MgGeAs2 (I-42d), temperature: 300, mass of: Mg, mass: 112.4 / Boltzmann equation in the hybrid HSE06, with Mg's mass set to 112.4 / off-diagonal share of the phonon thermal conductivity at 300 K in an HSE06 BTE calculation with the mass of one atomic species changed: 0.98 % / four-phonon scattering fraction for heat-carrying phonons at 300 K (BTE, HSE06, one element's mass changed): 9.3 % / median mean free path for heat conduction at 300 K from the phonon Boltzmann equation with HSE06 and a modified mass for one element: 238.3 nm / a-axis lattice thermal conductivity at 300 K (BTE, HSE06, atomic mass of one element modified): 10.17 W m⁻¹ K⁻¹ / κph,b (300 K, HSE06 BTE, modified mass for one atomic species): 10.17 W m⁻¹ K⁻¹ / κ_lat,c (300 K, BTE, HSE06, mass substitution on one element): 10.54 W m⁻¹ K⁻¹